DFT results

At the DFT (r2SCAN) level, Sr$_{6}$MgCu$_{2}$ intermetallic (space group Immm) shows a number of electrons per f.u. not assigned to any atom of 0.15. According to DFT (r2SCAN), Y$_{6}$ScZn$_{2}$ intermetallic (space group C2/m) has a number of electrons per f.u. not assigned to any atom of 0.35. At the DFT (r2SCAN) level, scandium magnesium nitride (Sc$_{3}$MgN) (space group Pm) shows a number of electrons per f.u. not assigned to any atom of 0.13. At the r²SCAN+rVV10 level, lanthanum antimonide (La$_{5}$Sb$_{3}$) (space group P6$_{3}$/mcm) shows a number of electrons per f.u. not assigned to any atom of 0.21. At the DFT (r2SCAN) level, scandium gold antimonide (Sc$_{5}$Au$_{2}$Sb) (space group I4/mcm) shows a number of electrons per f.u. not assigned to any atom of 0.26.